Simulation summary

Within r²SCAN+rVV10, Te2YZr in #164 is found to have a unit cell volume of 105.4 Å³ and a number of atoms in the cell of 4.
Within PET-OMat-S (machine-learned potential), V5Mo2 in I4/mmm is found to have a unit cell volume (Z = 2) of 197.6 Å³.
Within r²SCAN+rVV10, Hf3Se2 in #139 is found to have a unit cell volume of 211.0 Å³ and a number of atoms in the cell of 10.
Within DFT (PBEsol), Au2In2Sb in P3m1 is found to have a unit cell volume of 119.2 Å³ and a number of formula units Z of 1.
Ru2Si4TiV3 in #38 was studied in r2SCAN meta-GGA, where its unit cell volume (20 atoms) equals 271.2 Å³.
Within r2SCAN meta-GGA, Na3CaOF3 in Pm-3m is found to have a unit cell volume (8 atoms) of 101.4 Å³.
Within DFT (PBEsol), Cd2Cu4Ge2SSeTe6 in #8 is found to have a unit cell volume of 832.7 Å³ and a number of formula units Z of 2.
Within HSE06 hybrid DFT, O2Sc in #136 is found to have a unit cell volume (6 atoms) of 75.89 Å³ and a volume per atom of 12.65 Å³.
Within r²SCAN+rVV10, Ge3SbTe6 in #11 is found to have a unit cell volume (20 atoms) of 594.6 Å³ and a volume per atom of 29.73 Å³.
Within TM, NbNi7 in #225 is found to have a unit cell volume of 360.2 Å³ and a number of atoms in the cell of 32.
C3Cr4 in #12 was studied in r2SCAN meta-GGA, where its unit cell volume (Z = 2) equals 137.3 Å³.
Within r2SCAN meta-GGA, Mg5TiZn6 in #65 is found to have a unit cell volume of 404.2 Å³ and a number of atoms in the cell of 24.
Within HSE12s, AsGa2In2Sb3 in #166 is found to have a unit cell volume (hexagonal axes, 24 atoms) of 588.2 Å³.
PtCuZn2 in Pmmn was studied in r2SCAN meta-GGA, where its unit cell volume equals 107.4 Å³ and its number of atoms in the cell equals 8.
Within DFT (PBE), Mn6Sn6Tm in #191 is found to have a unit cell volume (13 atoms) of 229.7 Å³ and a volume per atom of 17.67 Å³.
Within r2SCAN meta-GGA, Ni7Re in #225 is found to have a unit cell volume (32 atoms) of 353.0 Å³ and a volume per atom of 11.03 Å³.
Cl3KNa2 in #71 was studied in DFT (PBEsol), where its unit cell volume equals 296.3 Å³, its number of atoms in the cell equals 12 and its volume per atom equals 24.69 Å³.
Within vdW-DF-cx, Al2InN3 in #44 is found to have a unit cell volume of 144.0 Å³ and a number of formula units Z of 2.
V2Pt3 in Immm was studied in MEAM (force field), where its unit cell volume (Z = 2) equals 142.4 Å³ and its volume per atom equals 14.24 Å³.
Within MACE-MPA-0 (machine-learned potential), LaOPZn in #166 is found to have a unit cell volume (hexagonal axes) of 447.3 Å³, a number of atoms in the cell of 24 and a volume per atom of 18.64 Å³.
Within r²SCAN+rVV10, As4Ba3Bi in #71 is found to have a unit cell volume of 533.4 Å³, a number of formula units Z of 2 and a volume per atom of 33.34 Å³.
Within DFT-LDA, MoSi6TaTi in #3 is found to have a unit cell volume (9 atoms) of 121.9 Å³.
AlGe3Sr2 in #187 was studied in r²SCAN+SOC, where its unit cell volume (6 atoms) equals 152.7 Å³ and its volume per atom equals 25.46 Å³.
Within r2SCAN meta-GGA, Ag2MgPd3 in #164 is found to have a unit cell volume of 95.41 Å³, a number of formula units Z of 1 and a volume per atom of 15.90 Å³.
CuNb2S6 in P-1 was studied in HSE06 hybrid DFT, where its unit cell volume (Z = 1) equals 196.8 Å³ and its volume per atom equals 21.87 Å³.
Within MS2, Mn5Si3-type Si3Ti5 is found to have a unit cell volume of 244.3 Å³ and a number of atoms in the cell of 16.
LaI3 in Cmcm was studied in HSE06+D3, where its unit cell volume equals 585.6 Å³ and its number of atoms in the cell equals 16.
ClDyS in #59 was studied in r²SCAN+rVV10, where its unit cell volume (Z = 2) equals 157.8 Å³ and its volume per atom equals 26.30 Å³.
Within PET-OMat-S+D3(BJ) (machine-learned potential), Cl6PbTi in #146 is found to have a unit cell volume (hexagonal axes) of 663.3 Å³ and a number of formula units Z of 3.
Zn2Pb2SeS3 in Pm was studied in r²SCAN+rVV10, where its unit cell volume equals 194.7 Å³ and its number of formula units Z equals 1.
AlB2-type B2V in #191 was studied in DFT (PBEsol), where its unit cell volume equals 23.03 Å³ and its number of formula units Z equals 1.
Mg3O7Sn2 in #36 was studied in r2SCAN meta-GGA, where its unit cell volume (48 atoms) equals 529.4 Å³.